Task: estimate the r2SCAN+rVV10 result for Ba₃Sr₂As₃ in P6₃/mcm, no. 193.
Answer: pressure derivative of the band gap 46.8 meV/GPa, calculated volumetric deformation potential of the energy gap -1.55 eV, calculated logarithmic volume derivative of the minimum direct bandgap -1.27 eV, d(log moment)/d(log volume) 0.01 and hydrostatic bulk modulus 33.1 GPa

Task: estimate the r2SCAN result for Ta₂VN₅ in Pm, no. 6.
Answer: volume per atom 10.8 Å³/atom